Q: What does r²SCAN give for potassium copper hafnium selenide (KCuHfSe<sub>3</sub>) [Pnma, no. 62]?
A: The volume is 24.8 Å³ per atom.

Q: What does r2SCAN+rVV10 give for BiMnSn2Te5 [P21]?
A: The magnetization M is 0.00 Bohr magnetons per atom.

Q: What does r²SCAN give for MgAlO(PO<sub>4</sub>) [P2<sub>1</sub>/c, no. 14]?
A: The C44 is 51.2 GPa, the C55 is 33.6 GPa, the C66 is 53.4 GPa, the C15 is 2.0 GPa, the C25 is -7.7 GPa and the C35 is 12.8 GPa.

Task: estimate the r2SCAN+rVV10 result for C16H15NO3S2 [P-1].
Answer: effective mass of electrons 6.20 m0

Q: What does r²SCAN give for SrCa<sub>2</sub>Au<sub>2</sub> intermetallic [P4/mbm, no. 127]?
A: The 450 nm reflectance is 55 %, the 550 nm reflectance is 66 %, the 633 nm reflectance is 71 % and the 650 nm reflectance is 71 %.

Task: estimate the r2SCAN+rVV10 with HSE06 band edges result for Se on W's site in 2H-WSe2 [P63/mmc] (in the growth that favours it most).
Answer: ΔE<sub>f</sub>(q = +2) with the Fermi energy at the VBM 3.43 eV, ΔE<sub>f</sub>(q = 0) with the Fermi energy at the VBM 3.06 eV, ΔE<sub>f</sub>(q = -1) with the Fermi energy at the VBM 3.90 eV and ΔE<sub>f</sub>(q = -2) with the Fermi energy at the VBM 5.37 eV

Q: What does LAK give for hafnium zirconium nitride (Hf<sub>5</sub>Zr<sub>3</sub>N<sub>8</sub>) [P2/m, no. 10]?
A: The electronic density of states near the Fermi level (within about 0.4 eV) is 0.280 states/eV per atom.

Task: estimate the WC result for Ta<sub>4</sub>Nb<sub>2</sub>Mo<sub>3</sub>W<sub>3</sub> intermetallic [R-3m, no. 166] (1/1 superlattice).
Answer: electronic density of states near the Fermi level (within about 0.4 eV) 0.734 states/eV per atom

Task: estimate the r2SCAN+rVV10 result for Fddd scandium(III) telluride (001) on Ama2 Sr<sub>2</sub>SnS<sub>4</sub>(010).
Answer: separation work 0.666 J/m^2, shortest film–substrate distance 2.51 Å and interfacial dipole energy 0.947 eV

Task: estimate the HSE06 result for Zn4In4Ga3Ge [P1].
Answer: electronic density of states near the Fermi level (within about 0.4 eV) 0.310 states/eV per atom

Task: estimate the r²SCAN result for chalcopyrite Ga<sub>2</sub>AsP.
Answer: ordinary refractive index 3.218 and n (E ∥ c) 3.213

Q: What does r²SCAN give for Sr<sub>2</sub>CuGe<sub>2</sub>O<sub>7</sub> [P-42<sub>1</sub>m, no. 113] (remark: has imaginary modes)?
A: The most imaginary phonon frequency is -57 cm^-1, the phonon cutoff frequency is 844 cm^-1 and the maximum ω<sub>LO</sub>(Γ) is 844 cm^-1.

Task: estimate the r2SCAN with HSE06 band edges result for a Sm atom occupying a Sr lattice site in strontium aluminum fluoride (SrAlF<sub>5</sub>) [P2<sub>1</sub>/c, no. 14] (reduced coordinates (0.18, 0.22, 0.36), position 4e).
Answer: PL FWHM (300 K, hole capture, initial charge 0) 0.80 eV

Task: estimate the r2SCAN+U shifted to the HSE06 gap result for LiInUBr6 [P-31c].
Answer: calculated absorption onset energy minus bandgap 0.23 eV, lowest photon energy with direct absorption coefficient α<sub>dir</sub> ≥ 10 μm⁻¹ 4.48 eV, direct-transition absorption coefficient α(589 nm) 0.00 per μm and theoretical maximum power conversion efficiency of a 0.5 μm thick solar cell from direct absorption 12.7 %

Q: What does r²SCAN give for a neutral Ge monovacancy (site 2 of 7) in Ge<sub>7</sub>SiC<sub>4</sub> [P3m1, no. 156] (36-site supercell)?
A: The electronic density of states near the Fermi level (within about 0.4 eV) is 0.147 states/eV per atom.

Task: estimate the r2SCAN+rVV10 with HSE06 band edges result for a Cl atom occupying an O lattice site in C<sub>8</sub>H<sub>8</sub>O<sub>2</sub> [P2<sub>1</sub>/c, no. 14] (4e site (0.11, 0.05, 0.87), in equilibrium with the decomposition products of the host) (remark: further charges may be stable).
Answer: ΔE<sub>f</sub>(q = 0) with the Fermi energy at the VBM 1.82 eV and ΔE<sub>f</sub>(q = -1) with the Fermi energy at the VBM 6.35 eV